First-principles data

## Li2Po (lithium polonide) (space group Fm-3m), H interstitial defect
the study of a defect (r2SCAN, against HSE06's band edges) results
defect formation enthalpy at mid-gap EF under the growth conditions most favourable to the defect: 2.14 eV
formation energy of interstitial H⁺ with the Fermi level at the valence band maximum: 1.08 eV

## SrIBrF (space group I4/mmm)
r2SCAN results
calculated density: 3.97 g cm⁻³
atomisation energy per atom: 3.78 eV atom⁻¹